DFT results

crystal  symmetry  theory  result
CuNiCoSe4  Imma  r²SCAN with spin–orbit coupling  μ_orb of Co (spins ∥ c) 0.002 Bohr magnetons; orbital magnetic moment of cobalt with spins along the a axis 0.002 Bohr magnetons
VMnRuAl  F-43m  r²SCAN with spin–orbit coupling  orbital magnetic moment of vanadium with spins along the a axis -0.012 Bohr magnetons; orbital magnetic moment of manganese with spins along the a axis 0.033 Bohr magnetons; orbital magnetic moment of ruthenium with spins along the a axis 0.016 Bohr magnetons; orbital magnetic moment of aluminum with spins along the a axis 0.002 Bohr magnetons
LaFe2Ga3  Cmcm  r²SCAN with spin–orbit coupling  μ_orb of Fe (spins ∥ c) 0.067 Bohr magnetons
Ti2Au2In  P4/mbm  r²SCAN with spin–orbit coupling  μ_orb of Ti (spins ∥ c) -0.010 Bohr magnetons
L12 Fe3Ga  -  r²SCAN with spin–orbit coupling  orbital magnetic moment of iron with spins along the a axis 0.045 Bohr magnetons
Ti2CrPd  P4/mmm  r²SCAN with spin–orbit coupling  μ_orb of Ti (spins ∥ c) 0.000 Bohr magnetons; μ_orb of Cr (spins ∥ c) -0.006 Bohr magnetons; orbital magnetic moment of titanium with spins along the a axis -0.003 Bohr magnetons
CoPt4  R-3m  r²SCAN with spin–orbit coupling  μ_orb of Co (spins ∥ c) 0.102 Bohr magnetons
ZrFeZn2  Cmcm  r²SCAN with spin–orbit coupling  μ_orb of Zr (spins ∥ c) -0.002 Bohr magnetons; μ_orb of Fe (spins ∥ c) 0.054 Bohr magnetons
ordered Fe2CoGe0.5Si0.5  P-4m2  r²SCAN with spin–orbit coupling  μ_orb of Co (spins ∥ c) 0.038 Bohr magnetons; orbital magnetic moment of cobalt with spins along the a axis 0.039 Bohr magnetons
Li4CoSnO6  C2  r²SCAN with spin–orbit coupling  local orbital moment on Co with [0.01 −0.01 1] as the spin quantisation axis 0.018 Bohr magnetons; local orbital moment on Co with [1 0.03 0.32] as the spin quantisation axis 0.051 Bohr magnetons
KNaCoO3  C2/c  r²SCAN with spin–orbit coupling  orbital magnetic moment of cobalt with spins along the b axis 0.040 Bohr magnetons
MnCoNiZn  F-43m  r²SCAN with spin–orbit coupling  orbital magnetic moment of manganese with spins along the a axis 0.008 Bohr magnetons; orbital magnetic moment of cobalt with spins along the a axis 0.039 Bohr magnetons; orbital magnetic moment of nickel with spins along the a axis 0.019 Bohr magnetons
Fe2CoPt3  Cmmm  r²SCAN with spin–orbit coupling  μ_orb of Co (spins ∥ c) 0.085 Bohr magnetons
Ni4Rh4Zn  I4/mmm  r²SCAN with spin–orbit coupling  μ_orb of Ni (spins ∥ c) 0.050 Bohr magnetons; orbital magnetic moment of nickel with spins along the a axis 0.053 Bohr magnetons
TiMo3Fe8  P3m1  r²SCAN with spin–orbit coupling  μ_orb of Ti (spins ∥ c) -0.005 Bohr magnetons
Fe3Ni2Pd  Cmmm  r²SCAN with spin–orbit coupling  μ_orb of Ni (spins ∥ c) 0.040 Bohr magnetons; orbital magnetic moment of nickel with spins along the a axis 0.042 Bohr magnetons
Mg2Co3Cu  R-3m  r²SCAN with spin–orbit coupling  μ_orb of Co (spins ∥ c) 0.084 Bohr magnetons; orbital magnetic moment of cobalt with spins along the a axis 0.074 Bohr magnetons
Co2Pt3Zn  P4/mmm  r²SCAN with spin–orbit coupling  μ_orb of Co (spins ∥ c) 0.096 Bohr magnetons
Sc2CoPt9  P4/mmm  r²SCAN with spin–orbit coupling  μ_orb of Sc (spins ∥ c) 0.000 Bohr magnetons; orbital magnetic moment of scandium with spins along the a axis 0.002 Bohr magnetons
MgCr2Te4  Fd-3m  r²SCAN with spin–orbit coupling  orbital magnetic moment of chromium with spins along the a axis 0.017 Bohr magnetons; orbital magnetic moment of tellurium with spins along the a axis 0.008 Bohr magnetons
Hf3MnAl3Ge2  P-62m  r²SCAN with spin–orbit coupling  Hf orbital moment for magnetization along [210] -0.003 Bohr magnetons
MoCrRhIr  Pmmm  r²SCAN with spin–orbit coupling  orbital magnetic moment of chromium with spins along the b axis 0.023 Bohr magnetons; orbital magnetic moment of rhodium with spins along the b axis 0.011 Bohr magnetons
ScTiCoRh  P4mm  r²SCAN with spin–orbit coupling  μ_orb of Sc (spins ∥ c) -0.004 Bohr magnetons; μ_orb of Ti (spins ∥ c) -0.004 Bohr magnetons; μ_orb of Co (spins ∥ c) 0.041 Bohr magnetons; μ_orb of Rh (spins ∥ c) 0.002 Bohr magnetons
Mn2Fe21B6  Fm-3m  r²SCAN with spin–orbit coupling  orbital magnetic moment of manganese with spins along the a axis 0.008 Bohr magnetons
breathing pyrochlore CuInCr4Se8  -  r²SCAN with spin–orbit coupling  orbital magnetic moment of copper with spins along the a axis 0.006 Bohr magnetons; orbital magnetic moment of chromium with spins along the a axis -0.005 Bohr magnetons
FePd2Cu  I4/mmm  r²SCAN with spin–orbit coupling  μ_orb of Cu (spins ∥ c) 0.003 Bohr magnetons; orbital magnetic moment of copper with spins along the a axis 0.002 Bohr magnetons
Ti4VGa3  I4/mcm  r²SCAN with spin–orbit coupling  μ_orb of Ti (spins ∥ c) -0.008 Bohr magnetons; μ_orb of V (spins ∥ c) -0.023 Bohr magnetons; orbital magnetic moment of titanium with spins along the a axis -0.009 Bohr magnetons; orbital magnetic moment of vanadium with spins along the a axis -0.019 Bohr magnetons
TiVS4  C2/m  r²SCAN with spin–orbit coupling  orbital magnetic moment of vanadium with spins along the b axis -0.020 Bohr magnetons
MnV2Se4  C2/m  r²SCAN with spin–orbit coupling  orbital magnetic moment of vanadium with spins along the b axis -0.017 Bohr magnetons
Mn2HfSe6  C2/m  r²SCAN with spin–orbit coupling  μ_orb of Mn (spins ∥ c) 0.027 Bohr magnetons
ZrMnGe  Pnma  r²SCAN with spin–orbit coupling  orbital magnetic moment of zirconium with spins along the a axis -0.005 Bohr magnetons
VRhIrPt  Pmmm  r²SCAN with spin–orbit coupling  orbital magnetic moment of vanadium with spins along the a axis 0.007 Bohr magnetons